DFT results

At the r2SCAN+rVV10 level, trigonal CsAgSnBr6 (P312) shows a hole mass (in the ab plane) of 7.5 m_e and a hole mass (along c) of 35 m_e. According to r2SCAN meta-GGA, TiSiP (P4/nmm) (+0.5% uniaxial strain along [110]) has a volume of 14.8 Å³/atom. According to SevenNet-l3i5 (machine-learned potential), monoclinic YAgS2 (P2/m) has a formation energy of -1.34 eV/atom. According to GGA-PBEsol, Si substituting for Bi (site 2 of 3) in La2RhBi4 (P-4m2) (1 in 16) has a density of states within about 0.4 eV of the Fermi level of 0.721 states/eV per atom. According to r2SCAN with HSE06 band edges, Ti_{Ta} in rhombohedral Ag2Ta4O11 (R-3c) (18e site (0.36, 0, 0.25)) (remark: further charges may be stable) has an emission width at 300 K (electron capture at charge 0) of 0.61 eV. At the r2SCAN meta-GGA level, Sr3Mg2In7 (R-3m) shows a field gradient Vzz (Mg) of -0.70 ×10²¹ V/m², a field gradient's asymmetry (Mg) of 0.00, a quadrupole coupling size (Mg) of 3.36 MHz and a highest NQR line (Mg) of 1.01 MHz. According to r2SCAN+rVV10, the tetragonal LaOBr (001)/tetragonal BaCu2O2 (001) interface has a work of separation of 0.360 J/m², a shortest distance across of 2.44 Å and an interface dipole of 0.212 eV. According to r2SCAN+rVV10, orthorhombic Tl2BaI4 (Cmmm) has a mean electron effective mass of 0.32 m_e. According to r2SCAN meta-GGA, cubic VTc(210) surface (Pm-3m) has a work function of 4.18 eV. At the r2SCAN meta-GGA level, tetragonal AgCd2GaS4 (I-42m) shows a largest Pockels coefficient of 3.45 pm/V, a largest n3r of 48.3 pm/V and a largest n3r over the permittivity along the field of 5.28 pm/V. According to GGA-PBEsol, orthorhombic Sn3GeO8 (Immm) (remark: without LO-TO splitting) has a highest zone-center phonon frequency of 769 cm-1. According to r2SCAN meta-GGA, cubic V2MoRe (F-43m) (using the V2MoCr cell parameters) has a lowest optical phonon at the zone centre (negative if imaginary) of 235.4 cm⁻¹.